Calculated properties

C12H14N4O4Zn (C2/c) was studied in r2SCAN+rVV10, where its hole density of states mass equals 12 m_e, its effective density of valence states at 300 K equals 1e+21 per cm³ and its distance to the next valence band equals 0.00 eV.

a ScPt3(100)/La2O2Te(102) stack was studied in r2SCAN+rVV10, where its shortest distance across equals 2.28 Å and its interface dipole equals 2.34 eV.

Within r²SCAN, AuPtRh2Sc4 (R-3m, no. 166) is found to have a colour CIELAB (L*) of 73, a colour CIELAB (a*) of 12, a colour CIELAB (b*) of 23 and a colour CIELAB (C*) of 26.

AgPuTiS4 (Imma) was studied in r²SCAN, where its sizes of spin moments (with spin-orbit coupling, Pu) equals 4.28 μB, its sizes of spin moments (with spin-orbit coupling, Ti) equals 0.32 μB and its net spin moment (with spin-orbit coupling) equals 4.84 μB per formula unit.

Within r²SCAN, Zn2Rh3Ba (P6/mmm, no. 191) is found to have a colour CIELAB (L*) of 81, a colour CIELAB (a*) of 2, a colour CIELAB (b*) of 8 and a colour CIELAB (C*) of 8.

Au4MgLa2Ge3 (P-4m2, no. 115) was studied in r²SCAN, where its colour CIELAB (L*) equals 77, its colour CIELAB (a*) equals 0.00, its colour CIELAB (b*) equals 0.00 and its colour CIELAB (C*) equals 1.

Within r²SCAN, the (14-50) surface plane of BiLa6O12 (R-3, no. 148) (top layer 2 O, then La6BiO8) is found to have an outer atoms move out from slab middle (O) of -0.18 Å.

C21H12OS2 (P2/c, no. 13) was studied in r2SCAN+D3(BJ), where its calculated band gap equals 0.90 eV.